Ca3SiO [No. 74], +0.5% uniaxial strain along [010]; DFT-HSE06; longest distance from Si to its first shell of neighbours 3.573 Å; mean transverse strain -0.088 %